Simulation summary

| compound | symmetry | functional | remark | result |
|---|---|---|---|---|
| IrKRbF6 | P312, trigonal | r²SCAN | - | total spin moment 0.00 μB per formula unit |
| Ni5Co12Y2 | R3m, rhombohedral | PBEsol | - | magnetic moment 19.73 μB/formula unit |
| L21 Mn2VSi | - | BLYP | - | net moment 0.98 μB/formula unit |
| N2O4 (dinitrogen tetraoxide) | P2_1/c, monoclinic | r2SCAN+rVV10 | - | magnetic moment per formula unit 0.00 μB |
| CrZrNbN3 | I4mm, tetragonal | WC | not the ground state | total spin moment 2.41 μB per formula unit |
| TlZrB | P-6m2, hexagonal | r²SCAN | - | total spin moment 0.00 μB per formula unit |
| SrHfO3 | Cmcm | r2SCAN+rVV10 | - | magnetic moment 0.00 μB per formula unit |
| Sc2S5 | C2, monoclinic | r2SCAN+rVV10 | - | magnetic moment 0.00 μB per formula unit |
| Pt4NiCu3 | P4/mmm | LDA | another spin order may be lower | magnetic moment 1.25 μB per formula unit |
| Al9Ce2C8 | R3m, rhombohedral | r²SCAN | - | magnetic moment 1.06 μB per formula unit |
| LuSiNS2 | P2_1, monoclinic | HSE06 | - | total spin moment per formula unit 0.00 μB |
| FeAl3 | P42/mnm | r²SCAN | - | net moment per formula unit 0.00 μB |
| Mn2Y2N3Cl3 | P-6m2, hexagonal | PBE | another spin order may be lower | magnetic moment 7.20 μB/formula unit |
| RbSc2OTe2 | P4/mmm | r²SCAN | - | total spin moment 0.00 μB per formula unit |
| Bi5AuNa4 | P4/mmm, tetragonal | r2SCAN+rVV10 | - | total magnetic moment 0.00 μB/formula unit |
| Ru3TiBa4O12 | R-3m, rhombohedral | r²SCAN | other calculations of this phase find no net moment | magnetic moment 4.0 μB per formula unit |
| MoAsO4 | Pna2_1, orthorhombic | r2SCAN+U | - | net moment 0.00 μB/formula unit |
| LaBO3 (lanthanum orthoborate) | Cmcm, orthorhombic | r²SCAN | - | net magnetic moment 0.00 μB per formula unit |
| Hf3Sc2CN4 | I4/mmm, tetragonal | r²SCAN | - | total spin moment 0.00 μB/formula unit |
| CrBaS3 | P6_3/mmc, hexagonal | r²SCAN | the magnetic order is undecided | net magnetic moment 0.00 μB/formula unit |
| Al3Fe2 | I4/mmm, tetragonal | r²SCAN | - | net moment 0.25 μB/formula unit |
| HgMnSe2 | R-3m, rhombohedral | PBEsol | - | net magnetisation 2.63 μB per formula unit |
| NpPb2Ag2O6 | C2/m, monoclinic | r2SCAN+U | - | magnetic moment 1.00 μB/formula unit |
| Eu3S4 | I-43d | B3LYP | - | magnetic moment 19.00 μB per formula unit |